With r2SCAN, we obtain for KAc$_2$TaO$_6$ (potassium actinium tantalum oxide) in C2/m, no. 12 a volume of the conventional unit cell (40 atoms) of 679.2 Å³.

With PBE, we obtain for SnSi$_3$Ge$_4$ in P$\bar{4}$3m, no. 215 a unit cell volume of 191.3 Å³ and a number of formula units Z of 1.

With r2SCAN+rVV10, we obtain for MnPS$_3$ in C2/m, no. 12 a unit cell volume (20 atoms) of 408.6 Å³.

With r2SCAN, we obtain for GaCoF$_6$ (gallium cobalt fluoride) in R$\bar{3}$, no. 148 a volume of the conventional unit cell (hexagonal axes) of 277.5 Å³, a number of atoms in the cell of 24 and a volume per atom of 11.56 Å³.

With r2SCAN+rVV10, we obtain for LuIrC (lutetium iridium carbide) in P4/mmm, no. 123 a unit cell volume (3 atoms) of 46.14 Å³ and a volume per atom of 15.38 Å³.

With r2SCAN, we obtain for Ca2AuN in R-3m a volume of the conventional unit cell (hexagonal axes) of 241.3 Å³ and a number of atoms in the cell of 12.

Calculations on Cu7Sn in Fm-3m with HSE12 yield a unit cell volume of 424.3 Å³ and a number of atoms in the cell of 32.

Calculations on RbBeF3 in P212121 with r2SCAN yield a unit cell volume (Z = 4) of 323.4 Å³.

Calculations on La2O2(O2) in C2/m with r2SCAN yield a unit cell volume (12 atoms) of 182.2 Å³.

Calculations on Pd$_2$CdCu$_3$ intermetallic in P4/mmm, no. 123 with r2SCAN yield a conventional cell volume of 83.89 Å³ and a number of atoms in the cell of 6.

Calculations on GaVSe$_4$ (gallium vanadium selenide) in P1, no. 1 with PBEsol yield a volume of the unit cell of 484.1 Å³, a number of formula units Z of 4 and a volume per atom of 20.17 Å³.

Calculations on NaBa$_7$Sr$_8$(O$_2$)$_{16}$ in P1, no. 1 with r2SCAN0 yield a unit cell volume of 736.3 Å³, a number of atoms in the cell of 48 and a volume per atom of 15.34 Å³.